Simulation summary

Task: estimate the MACE-MPA-0 (machine-learned potential) result for ZnCd3S4 (zinc cadmium sulfide) [P-43m].
Answer: cell volume (8 atoms) 196.9 Å³